Computed values

We ran PBE on RhErTe (F-43m) and found that its unit cell volume (12 atoms) is 273.5 Å³.